Computed values

When Ni3AuBi8 [R-3] is calculated with DFT-r2SCAN, the energy above hull is 43 meV/atom, the cohesive energy is 2.93 eV/atom, the states at Fermi level is 0.42 per eV per atom, the unenhanced Sommerfeld coefficient is 12.0 mJ/(mol K²), the density is 11.57 g/cm³ and the formation energy with spin-orbit coupling is 0.080 eV/atom.
When Sc2Sb [P4/nmm, tetragonal] is calculated with DFT-r2SCAN, the energy above hull is 0.0 meV/atom, the cohesive energy is 4.43 eV/atom, the states at Fermi level is 0.62 per eV per atom, the unenhanced Sommerfeld coefficient is 4.41 mJ/(mol K²), the density is 5.04 g/cm³ and the formation energy with spin-orbit coupling is -0.898 eV/atom.
When GaIn2Ir2 [Immm, orthorhombic] is calculated with DFT-r2SCAN, the energy above hull is 0.0 meV/atom, the cohesive energy is 4.74 eV/atom, the states at Fermi level is 0.35 per eV per atom, the unenhanced Sommerfeld coefficient is 4.10 mJ/(mol K²), the density is 12.71 g/cm³ and the formation energy with spin-orbit coupling is -0.349 eV/atom.
When GaAg5Ba6 [Immm, orthorhombic] is calculated with DFT-r2SCAN, the energy above hull is 49 meV/atom, the cohesive energy is 2.71 eV/atom, the states at Fermi level is 0.88 per eV per atom, the unenhanced Sommerfeld coefficient is 25.0 mJ/(mol K²) and the density is 5.82 g/cm³.
We ran r2SCAN+rVV10 on Bi5InSr2 [I4/mmm, tetragonal] and found that its energy above hull is 57 meV/atom, its cohesive energy is 2.91 eV/atom, its states at Fermi level is 0.57 per eV per atom, its unenhanced Sommerfeld coefficient is 10.80 mJ/(mol K²), its density is 8.90 g/cm³ and its formation energy with spin-orbit coupling is -0.514 eV/atom.
We ran r2SCAN+rVV10 on HfAg2RbCl8 [P-1, triclinic] and found that its energy above hull is 54 meV/atom, its cohesive energy is 3.58 eV/atom, its states at Fermi level is 0.16 per eV per atom, its unenhanced Sommerfeld coefficient is 4.4 mJ/(mol K²), its density is 3.93 g/cm³ and its formation energy with spin-orbit coupling is -1.548 eV/atom.
When Hf2ZrIrCu2Al3 [Amm2] is calculated with DFT-r2SCAN, the energy above hull is 2 meV/atom, the cohesive energy is 5.55 eV/atom, the states at Fermi level is 0.65 per eV per atom, the unenhanced Sommerfeld coefficient is 13.68 mJ/(mol K²), the density is 9.44 g/cm³ and the formation energy with spin-orbit coupling is -0.651 eV/atom.
When SnMn4Te8 [R-3m, rhombohedral] is calculated with r2SCAN+rVV10, the energy above hull is 53 meV/atom, the cohesive energy is 3.23 eV/atom, the states at Fermi level is 0.41 per eV per atom, the unenhanced Sommerfeld coefficient is 12.5 mJ/(mol K²), the density is 5.97 g/cm³ and the formation energy with spin-orbit coupling is -0.362 eV/atom.
We ran r2SCAN+rVV10 on Bi4Y5Sb [Immm, orthorhombic] and found that its energy above hull is 1 meV/atom, its cohesive energy is 4.66 eV/atom, its states at Fermi level is 0.11 per eV per atom, its unenhanced Sommerfeld coefficient is 2.7 mJ/(mol K²), its density is 7.56 g/cm³ and its formation energy with spin-orbit coupling is -1.179 eV/atom.
When SrNiPd2Ga4 [R-3m] is calculated with DFT-r2SCAN, the energy above hull is 90 meV/atom, the cohesive energy is 3.80 eV/atom, the states at Fermi level is 0.34 per eV per atom, the unenhanced Sommerfeld coefficient is 6.40 mJ/(mol K²) and the density is 7.40 g/cm³.
We ran DFT-r2SCAN on Hf4Rh5In [P4/mmm] and found that its energy above hull is 65 meV/atom, its cohesive energy is 6.36 eV/atom, its states at Fermi level is 0.64 per eV per atom, its unenhanced Sommerfeld coefficient is 15.0 mJ/(mol K²), its density is 13.04 g/cm³ and its formation energy with spin-orbit coupling is -0.858 eV/atom.
When Ga2PtRhLa [P4/nmm, tetragonal] is calculated with DFT-r2SCAN, the energy above hull is 92 meV/atom, the cohesive energy is 5.08 eV/atom, the states at Fermi level is 0.75 per eV per atom, the unenhanced Sommerfeld coefficient is 8.85 mJ/(mol K²), the density is 9.98 g/cm³ and the formation energy with spin-orbit coupling is -0.922 eV/atom.
When Tl3Ba [Cmcm, orthorhombic] is calculated with DFT-r2SCAN, the energy above hull is 4 meV/atom, the cohesive energy is 2.46 eV/atom, the states at Fermi level is 0.55 per eV per atom, the unenhanced Sommerfeld coefficient is 5.16 mJ/(mol K²), the density is 9.44 g/cm³ and the formation energy with spin-orbit coupling is -0.440 eV/atom.
We ran DFT-r2SCAN on Ti2ZrSe4 [C2/m, monoclinic] and found that its energy above hull is 37 meV/atom, its cohesive energy is 5.00 eV/atom, its states at Fermi level is 0.38 per eV per atom, its unenhanced Sommerfeld coefficient is 6.23 mJ/(mol K²) and its density is 5.59 g/cm³.
We ran DFT-r2SCAN on Ba12Zn5In [Immm] and found that its energy above hull is 41 meV/atom, its cohesive energy is 2.06 eV/atom, its states at Fermi level is 0.92 per eV per atom, its unenhanced Sommerfeld coefficient is 38.9 mJ/(mol K²) and its density is 4.36 g/cm³.
We ran DFT-r2SCAN on Pt3Ge2 [Pnma, orthorhombic] and found that its energy above hull is 5 meV/atom, its cohesive energy is 5.40 eV/atom, its states at Fermi level is 0.30 per eV per atom, its unenhanced Sommerfeld coefficient is 3.55 mJ/(mol K²), its density is 15.06 g/cm³ and its formation energy with spin-orbit coupling is -0.401 eV/atom.
We ran DFT-r2SCAN on Al4Cu3PtY2 [P-4m2, tetragonal] and found that its energy above hull is 66 meV/atom, its cohesive energy is 4.63 eV/atom, its states at Fermi level is 0.44 per eV per atom, its unenhanced Sommerfeld coefficient is 10.4 mJ/(mol K²), its density is 6.43 g/cm³ and its formation energy with spin-orbit coupling is -0.630 eV/atom.
We ran DFT-r2SCAN on Ba4GeP [I41/amd] and found that its energy above hull is 9 meV/atom, its cohesive energy is 3.40 eV/atom, its states at Fermi level is 0.24 per eV per atom, its unenhanced Sommerfeld coefficient is 3.30 mJ/(mol K²) and its density is 4.48 g/cm³.
When GaPdPt2 [Fmmm, orthorhombic] is calculated with DFT-r2SCAN, the energy above hull is 2 meV/atom, the cohesive energy is 5.06 eV/atom, the states at Fermi level is 0.57 per eV per atom, the unenhanced Sommerfeld coefficient is 5.36 mJ/(mol K²), the density is 15.8 g/cm³ and the formation energy with spin-orbit coupling is -0.464 eV/atom.
We ran DFT-r2SCAN on Hf6ZnAl [P4/mmm] and found that its energy above hull is 45 meV/atom, its cohesive energy is 5.57 eV/atom, its states at Fermi level is 0.86 per eV per atom, its unenhanced Sommerfeld coefficient is 16.24 mJ/(mol K²), its density is 12.12 g/cm³ and its formation energy with spin-orbit coupling is -0.156 eV/atom.
We ran r2SCAN+rVV10 on MoK2RbS4 [C2, monoclinic] and found that its energy above hull is 36 meV/atom, its cohesive energy is 3.78 eV/atom, its states at Fermi level is 0.51 per eV per atom, its unenhanced Sommerfeld coefficient is 9.68 mJ/(mol K²) and its density is 2.79 g/cm³.
We ran DFT-r2SCAN on Zn6HfMg [Amm2, orthorhombic] and found that its energy above hull is 51 meV/atom, its cohesive energy is 2.26 eV/atom, its states at Fermi level is 0.31 per eV per atom, its unenhanced Sommerfeld coefficient is 5.76 mJ/(mol K²), its density is 7.84 g/cm³ and its formation energy with spin-orbit coupling is -0.145 eV/atom.
We ran DFT-r2SCAN on CrPtO4 [I4_1md, tetragonal] and found that its energy above hull is 0.0 meV/atom, its cohesive energy is 4.83 eV/atom, its states at Fermi level is 0.31 per eV per atom, its unenhanced Sommerfeld coefficient is 4.38 mJ/(mol K²), its density is 8.46 g/cm³ and its formation energy with spin-orbit coupling is -1.424 eV/atom.
When In2Ag2CaBa [P-3m1, trigonal] is calculated with DFT-r2SCAN, the energy above hull is 38 meV/atom, the cohesive energy is 2.87 eV/atom, the states at Fermi level is 0.85 per eV per atom, the unenhanced Sommerfeld coefficient is 12.00 mJ/(mol K²) and the density is 6.03 g/cm³.
When Ni7AsP2 [I4/mmm] is calculated with DFT-r2SCAN, the energy above hull is 34 meV/atom, the cohesive energy is 4.60 eV/atom, the states at Fermi level is 0.72 per eV per atom, the unenhanced Sommerfeld coefficient is 17.0 mJ/(mol K²) and the density is 7.92 g/cm³.
We ran DFT-r2SCAN on InAuPt4 [P2_1/m, monoclinic] and found that its energy above hull is 51 meV/atom, its cohesive energy is 5.00 eV/atom, its states at Fermi level is 0.61 per eV per atom, its unenhanced Sommerfeld coefficient is 8.64 mJ/(mol K²), its density is 18.58 g/cm³ and its formation energy with spin-orbit coupling is -0.220 eV/atom.
We ran DFT-r2SCAN on Y3Mg3PdGe2 [P-62m] and found that its energy above hull is 0.0 meV/atom, its cohesive energy is 4.07 eV/atom, its states at Fermi level is 0.28 per eV per atom, its unenhanced Sommerfeld coefficient is 5.94 mJ/(mol K²) and its density is 5.02 g/cm³.
When PdSc2Si2 [C2/m, monoclinic] is calculated with DFT-r2SCAN, the energy above hull is 13 meV/atom, the cohesive energy is 5.25 eV/atom, the states at Fermi level is 0.41 per eV per atom, the unenhanced Sommerfeld coefficient is 4.85 mJ/(mol K²) and the density is 4.85 g/cm³.
When Pd2CeP2 [I4/mmm, tetragonal] is calculated with DFT-r2SCAN, the energy above hull is 9 meV/atom, the cohesive energy is 4.85 eV/atom, the states at Fermi level is 0.33 per eV per atom, the unenhanced Sommerfeld coefficient is 3.95 mJ/(mol K²) and the density is 8.03 g/cm³.
When NdCu2Ge2 [I4/mmm] is calculated with DFT-r2SCAN, the energy above hull is 0.0 meV/atom, the states at Fermi level is 0.24 per eV per atom, the unenhanced Sommerfeld coefficient is 2.85 mJ/(mol K²) and the density is 7.94 g/cm³.
When Ir3TaCa2 [P6_3/mmc, hexagonal] is calculated with DFT-r2SCAN, the energy above hull is 0.0 meV/atom, the cohesive energy is 6.20 eV/atom, the states at Fermi level is 0.51 per eV per atom, the unenhanced Sommerfeld coefficient is 7.14 mJ/(mol K²), the density is 12.48 g/cm³ and the formation energy with spin-orbit coupling is -0.615 eV/atom.
We ran DFT-r2SCAN on CuNi5 [Amm2, orthorhombic] and found that its energy above hull is 62 meV/atom, its cohesive energy is 4.46 eV/atom, its states at Fermi level is 1.26 per eV per atom, its unenhanced Sommerfeld coefficient is 17.76 mJ/(mol K²) and its density is 9.25 g/cm³.